DFT results

tetragonal zircon BiVO$_4$ (I4$_1$/amd, tetragonal), substitutional Si on the vanadium site (Si$_{\mathrm{V}}$); r2SCAN with HSE06 band edges (remark: further charges may be stable); (−/0) CTL below the CBM: 3.36 eV